Computed values

Compound & Space group & System & Theory & Average κ$_{L}$ at 300 K (MLIP, BTE, one element's mass modified) [W/m·K] & Largest eigenvalue of the κ$_{l}$ tensor at 300 K (Peierls–Boltzmann equation, machine-learned force field, mass of one species rescaled) [W/m·K] & Lowest directional κ$_{L}$ at 300 K from the phonon Boltzmann transport equation using a machine-learning interatomic potential, with one element's mass modified [W/m·K] & Ratio of κ$_{ph}$ along the most conductive direction to that along the least conductive at 300 K with one element assigned a different mass (Boltzmann transport, ML force field) & Average κ$_{L}$ at 300 K without isotope scattering (MLIP, BTE, one element's mass altered) [W/m·K] & Average phonon linewidth-to-frequency ratio at 300 K from the Boltzmann transport equation using a machine-learned potential with the mass of one element altered [%] \\
\hline
AlSbO$_{4}$ (aluminum antimonate) & I4$_{1}$md & temperature: 300, mass of: Sb, mass: 92.9 & Boltzmann equation in PET-MAD, on a structure that the potential relaxed and DFT didn't, with Sb's mass set to 92.9 & 28.42 & 33.90 & 25.68 & 1.32 & 28.59 & 0.75 \\